Simulation summary

Compound  Space group  Case  Method  Remark  E$_{surf}$ [J m⁻²]
Al4 Pt1 Ru3  R$\bar{3}$m, #166  (11$\bar{2}$0) surface plane, 6.3 Å thick film  DFT-PBEsol  -  2.48
zircon gadolinium orthovanadate  -  (110) surface plane, 2 O termination above GdV  DFT-r2SCAN  -  0.88
melilite-type distrontium magnesium disilicate  -  (102) surface plane  DFT-r2SCAN  perhaps lowered by a distortion  1.15
Mg2 Rh3 Sb1  R$\bar{3}$m, #166  (11$\bar{2}$6) surface plane  DFT-PBEsol  -  1.49